[r²SCAN+rVV10] C12H15N5O5 (P-1): E_hull = 290 meV atom⁻¹, crystal binding energy relative to isolated atoms = 4.73 eV/atom, theoretical density = 1.61 g/cc
[r2SCAN] orthorhombic zirconium titanium germanide (ZrTi₂Ge) (Cmcm, No. 63) (remark: metallic, and in good metals electrons carry most of the heat): Pugh's ratio B/G = 1.74, longitudinal sound velocity vL = 6.11 km s⁻¹, shear sound velocity = 3.49 km s⁻¹, average sound velocity = 3.88 km s⁻¹, θD = 440 K, κph,min = 1.1 W/(m K)
[HSE06] InTe (P-6m2): calculated monolayer band gap = 2.33 eV
[r2SCAN] orthorhombic Y-Pd-Pt-Ga compound Y₂PdPtGa₄ (Amm2, No. 38): maximum ρλ over the transport axes = 20.8 ×10⁻¹⁶ Ω m²
[r²SCAN+rVV10] tetragonal barium hafnium sulfide (Ba₂HfS₄) (I4/mmm, No. 139), (0 0 1) surface plane, terminated by S over Ba, from the bulk band edges: surface electron affinity (EA) = 3.48 eV
[AM05] tetragonal La-Fe-Ru-Al compound La₂FeRuAl₆ (P4/mmm, No. 123), SL with (m, n) = (1, 1): electronic density of states near the Fermi level (within about 0.4 eV) = 0.361 states/eV per atom
[r2SCAN] Ti3PdC (Cmcm): unscreened free-carrier plasma energy ħω_p = 2.61 eV, smallest eigenvalue of the unscreened plasma frequency tensor = 1.71 eV, lowest plasmon energy = 14.00 eV, −ε′/ε″ (633 nm) = 0.17, solar-weighted absorptance of an optically thick sample = 43 %, fraction of daylight transmitted by a 10-nm-thick film = 30 %
[r2SCAN] tetragonal Ni-Ag-Al compound NiAgAl₄ (P4/mmm, No. 123): electronic density of states near the Fermi level (within about 0.2 eV) = 0.347 states/eV per atom